First-principles data

crystal; symmetry; theory; result
AgK2AsBr6; R-3; r2SCAN+rVV10 shifted to the HSE06 gap; "static refractive index n(0) 2.32; electronic dielectric constant 5.37; refractive index at 589 nm 2.60; long-wavelength birefringence 0.000; birefringence (λ = 589 nm) 0.038; photon energy hν at the 1 per micron onset of direct absorption 2.85 eV"
CaVP2O7; P21/c; r2SCAN+U shifted to the HSE06 gap; "static refractive index n(0) 1.68; electronic dielectric constant 2.83; refractive index at 589 nm 1.70; long-wavelength birefringence 0.027; birefringence (λ = 589 nm) 0.029; Abbe number 63"
Pb3Bi2Po2S4; R-3m; r2SCAN+rVV10 shifted to the HSE06 gap; "static refractive index n(0) 4.21; electronic dielectric constant 17.7; refractive index at 589 nm 5.68; long-wavelength birefringence 0.157; birefringence (λ = 589 nm) 0.973; photon energy hν at the 1 per micron onset of direct absorption 1.17 eV"
UO3 (uranium trioxide); P2_12_12_1; r2SCAN shifted to the HSE06 gap+SOC; "static refractive index n(0) 2.27; electronic dielectric constant 5.14; refractive index at 589 nm 2.37; long-wavelength birefringence 0.131; birefringence (λ = 589 nm) 0.117; Abbe number 16"
PdLi2Na2O4; C2/m; r2SCAN shifted to the HSE06 gap; "static refractive index n(0) 2.16; electronic dielectric constant 4.66; refractive index at 589 nm 2.30; long-wavelength birefringence 0.228; birefringence (λ = 589 nm) 0.266; Abbe number 10"
Sm2TlF7; Cmmm; r2SCAN shifted to the HSE06 gap; "static refractive index n(0) 1.56; electronic dielectric constant 2.42; refractive index at 589 nm 1.57; long-wavelength birefringence 0.010; birefringence (λ = 589 nm) 0.011; Abbe number 56"
Fr2NaSb; P63/mmc; r2SCAN+rVV10 shifted to the HSE06 gap; "static refractive index n(0) 2.75; electronic dielectric constant 7.54; refractive index at 589 nm 2.94; long-wavelength birefringence 0.109; birefringence (λ = 589 nm) 0.729; photon energy hν at the 1 per micron onset of direct absorption 0.98 eV"
Ba3Al10TiO20; C2/m; r2SCAN shifted to the HSE06 gap; "static refractive index n(0) 1.73; electronic dielectric constant 2.99; refractive index at 589 nm 1.75; long-wavelength birefringence 0.040; birefringence (λ = 589 nm) 0.045; Abbe number 52"